Computed values

DFT-HSE06 gives the triclinic ZnInGaTeSe$_{3}$ (001) surface (P1) (terminated by a half layer of Ga, with 2 Se beneath, from the bulk band edges) a surface ionization energy of 6.53 eV.
DFT-r2SCAN predicts that the (11-1) surface of RbSO2F (P21/m) (ending in O over SF, from the bulk band edges) has a surface ionization energy of 6.52 eV.
DFT-HSE06 gives the monoclinic YSc$_{2}$N$_{3}$ (100) surface (P2$_{1}$/m) (t$_{film}$ = 11.3 Å) a surface ionization energy of 3.40 eV.
DFT-HSE06 predicts that the (11-1) surface of C6H8MnO4 (C2/c) (ending in H over H and MnHO, from the bulk band edges) has a surface ionization energy of 6.27 eV.
DFT-HSE06 gives the (01-18) surface of PbSnTe2 (R3m) (ending in Pb over Te, from the bulk band edges) a surface ionization energy of 4.05 eV.
DFT-HSE06 gives the (021) surface of YBiO4 (C2/c) (ending in half a plane of O over O, half a plane of O and O, from the bulk band edges) a surface ionization energy of 7.42 eV.
DFT-HSE06 gives the β-Na$_{3}$AlH$_{6}$ (100) surface (Fm$\bar{3}$m) (H-terminated, with 2 Na beneath, from the bulk band edges) a surface ionization energy of 5.07 eV.
HSE03 gives the rhombohedral Pb$_{4}$SSe$_{2}$Te (11$\bar{2}$0) surface (R3m) (t$_{film}$ = 10.8 Å) a surface ionization energy of 4.85 eV.